First-principles data

compound  symmetry  system  functional  result
B2MgO6Sr2  C2/m  at a temperature of 600 K  r2SCAN  a-axis phonon thermal conductivity κph 2.6 W/(m K); lattice contribution to the b-axis thermal conductivity 2.7 W/(m K); LTC along the c-axis 2.0 W/(m K)
As4HgIn4Se  R3m  at a temperature of 600 K  r²SCAN+rVV10  lattice contribution to the thermal conductivity 1.2 W/(m K); κ_lat without phonon-isotope scattering 1.2 W/(m K); lattice thermal conductivity of a polycrystal with 100 nm grains 1.0 W/(m K); phonon thermal diffusivity 0.82 mm²/s; volumetric heat capacity at constant volume 1.45 MJ/(m³ K); mode-heat-capacity-weighted average anharmonic linewidth as a percentage of frequency 6.3
FeNa3O8P2  C2/c  at a temperature of 300 K  r²SCAN+U  lattice contribution to the thermal conductivity 1.9 W/(m K); κ_lat without phonon-isotope scattering 1.9 W/(m K); lattice thermal conductivity of a polycrystal with 100 nm grains 1.7 W/(m K); phonon thermal diffusivity 0.73 mm²/s; volumetric heat capacity at constant volume 2.60 MJ/(m³ K); mode-heat-capacity-weighted average anharmonic linewidth as a percentage of frequency 4.1
CuIn2AsTe2  I-4m2  at 600 K  r²SCAN+rVV10  lattice contribution to the thermal conductivity 3.8 W/(m K); κ_lat without phonon-isotope scattering 3.8 W/(m K); lattice thermal conductivity of a polycrystal with 100 nm grains 2.3 W/(m K); phonon thermal diffusivity 2.7 mm²/s; volumetric heat capacity at constant volume 1.40 MJ/(m³ K); mode-heat-capacity-weighted average anharmonic linewidth as a percentage of frequency 3.6
Pt2S6Sn  C2/m  at a temperature of 300 K  r²SCAN+rVV10  lattice contribution to the thermal conductivity 34 W/(m K); κ_lat without phonon-isotope scattering 35 W/(m K); lattice thermal conductivity of a polycrystal with 100 nm grains 14 W/(m K); phonon thermal diffusivity 19 mm²/s; volumetric heat capacity at constant volume 1.77 MJ/(m³ K); mode-heat-capacity-weighted average anharmonic linewidth as a percentage of frequency 0.53
AlF6LiMg  P321  at a temperature of 300 K  r2SCAN  lattice contribution to the thermal conductivity 5.8 W/(m K); κ_lat without phonon-isotope scattering 5.8 W/(m K); lattice thermal conductivity of a polycrystal with 100 nm grains 4.5 W/(m K); phonon thermal diffusivity 1.8 mm²/s; volumetric heat capacity at constant volume 3.23 MJ/(m³ K); mode-heat-capacity-weighted average anharmonic linewidth as a percentage of frequency 2.0
Na3VOS3  Cmc21  at 300 K  r2SCAN  lattice contribution to the thermal conductivity 1.4 W/(m K); κ_lat without phonon-isotope scattering 1.4 W/(m K); lattice thermal conductivity of a polycrystal with 100 nm grains 1.1 W/(m K); phonon thermal diffusivity 0.79 mm²/s; volumetric heat capacity at constant volume 1.73 MJ/(m³ K)
CuGeNd3S7  P6_3  at a temperature of 600 K  r2SCAN  lattice contribution to the thermal conductivity 1.3 W/(m K); κ_lat without phonon-isotope scattering 1.3 W/(m K); lattice thermal conductivity of a polycrystal with 100 nm grains 0.99 W/(m K); phonon thermal diffusivity 0.69 mm²/s; volumetric heat capacity at constant volume 1.84 MJ/(m³ K); mode-heat-capacity-weighted average anharmonic linewidth as a percentage of frequency 4.2